First-principles data

compound, space group, functional, softest optical mode frequency at q = 0 (negative if unstable) [1/cm], phonon-limited basal-plane resistivity at 300 K [uOhm cm], c-axis ρ_e-ph at 300 K [uOhm cm], electron-phonon mass enhancement parameter λ, electron mean free path λ (300 K) [nm]
SrCa4Mg, P4/mmm, PBEsol, 59.47, 20.73, 28.22, 0.189, 8.608